Crystal & Symmetry & System & Theory & Remark & Formation energy [eV] \\
\hline
MgLaAgSi2 & I-4m2 & neutral Ag-site vacancy, supercell size: 25 atoms, reference: pure elements & optB88-vdW & doubtful: it includes the strain energy of another functional's geometry & 1.06 \\
ordered MgTe0.25Se0.75 & R3m & neutral Mg-site vacancy, Wyckoff position 3a at (0, 0, 0), Mg-rich limit & r2SCAN+rVV10 & - & 3.84 \\
RuSiP3O11 & R-3c & neutral O-site vacancy, at (0.09, 0.22, 0.87), Wyckoff 36f, μ_O at the O-rich limit & r2SCAN & - & 3.63 \\
Zr4VC2N3 & Imm2 & neutral Zr-site vacancy (site 3 of 4), supercell size: 30 atoms, reference: pure elements & HSE06 & doubtful: it includes the strain energy of another functional's geometry & 4.13 \\
Bi3O4Br & P4/mmm & neutral Bi-site vacancy (8-fold site), supercell size: 32 atoms, reference: pure elements & HSE06 & doubtful: it includes the strain energy of another functional's geometry & 6.54 \\
InGa3N2Sb2 & R3m & neutral Ga-site vacancy (next to 4 Sb), supercell size: 32 atoms, reference: pure elements & r2SCAN & - & -0.46 \\
TaWCr2 & Fm-3m & neutral Ta-site vacancy, supercell size: 32 atoms, reference: pure elements & r2SCAN & - & 4.95 \\
Ti2MnPt2PdAl2 & P-4m2 & neutral Pt-site vacancy (next to 4 Al, 4 Pd and 4 Ti), supercell size: 32 atoms, reference: pure elements & PBEsol & - & 2.36 \\
Rh6B2Sn3Bi2 & P-62m & neutral B-site vacancy (site 2 of 2), supercell size: 26 atoms, reference: pure elements & BEEF-vdW & doubtful: it includes the strain energy of another functional's geometry & 1.21 \\
Y8AuGe5 & I-4 & neutral Y-site vacancy (next to 1 Au and 2 Ge), supercell size: 28 atoms, reference: pure elements & BEEF-vdW & doubtful: it includes the strain energy of another functional's geometry & 2.29 \\
In3AlN4 & Cm & neutral Al vacancy, Al-rich & r2SCAN & - & 7.56 \\
Ca2YCu2 & P4/mbm & neutral interstitial O atom, supercell size: 30 atoms, reference: pure elements & vdW-DF-C09 & doubtful: it includes the strain energy of another functional's geometry & -6.42 \\
RbBe2(BO3)F2 & R-3c & neutral Be vacancy, Be-rich & r2SCAN & - & 9.87 \\
Ca2PtRhO6 & P21/c & neutral O-site vacancy, O-rich growth conditions & r2SCAN & - & 2.70 \\
Cu2HfTe3 & C2/m & neutral Te-site vacancy, Te-rich chemical potentials, position 4i, (x, y, z) = (0.42, 0, 0.64) & r2SCAN & ends as Cu on Te's site beside a vacancy of Cu & 2.85 \\
NaOH & P21/m & neutral O vacancy, O-rich & r2SCAN+rVV10 & Another defect let the crystal relax to a form that is 4 meV per atom lower, so the crystal is unstable at 0 K, and these numbers are for the undistorted form & 3.76 \\
ScTiN & Cmmm & neutral N-site vacancy, N-rich growth conditions & r2SCAN & - & 4.65 \\
ordered Hf0.5Zr0.5Al2 & F-43m & neutral Hf-site vacancy, supercell size: 24 atoms, reference: pure elements & r2SCAN & - & 2.79 \\
VPt4SSe9 & P3m1 & neutral Pt-on-Se antisite (site 9 of 9), supercell size: 45 atoms, reference: pure elements & r2SCAN+D3(BJ)-ATM & doubtful: it includes the strain energy of another functional's geometry & 0.94 \\
Hf4AlC2Se & P-6m2 & neutral Al vacancy, 32-atom cell, from the pure elements & HSE06 & doubtful: it includes the strain energy of another functional's geometry & 3.07 \\
MgLa2Ni3Sb4 & P-4m2 & neutral Sb-site vacancy (site 1 of 3), supercell size: 30 atoms, reference: pure elements & r2SCAN+rVV10 & - & 1.45 \\
Sc2Se & P-3m1 & neutral Sc interstitial, 27-atom simulation cell, Se-rich chemical potentials & r2SCAN+SOC & doubtful: it includes the strain energy of another functional's geometry & 3.81 \\
Bi3O2S3 & I4/mmm & neutral O vacancy, O-rich & r2SCAN+rVV10 & - & 3.55 \\
Li2TaNbO6 & Pmm2 & neutral O-site vacancy (next to 2 Li and 2 Nb), supercell size: 40 atoms, reference: pure elements & PBEsol & - & 5.56 \\